r²SCAN+rVV10 predicts that amorphous Hf59Si23Y18 oxide (remark: a learned potential made the glass) has a vibrational entropy at 300 K of 2.29 k_B per atom and a zero-point energy of 74.9 meV/atom.
r²SCAN+rVV10 predicts that amorphous Si68Ca32 oxynitride with 18% N (remark: a learned potential made the glass) has a vibrational entropy at 300 K of 1.86 k_B per atom and a zero-point energy of 93.6 meV/atom.